formula & space group & method & result \\
\hline
HgS & P6_3mc, #186 & PET-OMat-S+D3(BJ) (machine-learned potential) & cell volume 311.4 Å³; number of atoms in the cell 12 \\
MgLaCuP2 & P3m1, #156 & r2SCAN & unit-cell volume (Z = 1) 102.9 Å³ \\
Sr3YScO6 & R-3c, #167 & r2SCAN & volume of the unit cell (hexagonal axes, 66 atoms) 982.1 Å³ \\
LaZn2InAs & P4/nmm, #129 & PBEsol & conventional cell volume 212.3 Å³; number of formula units Z 2 \\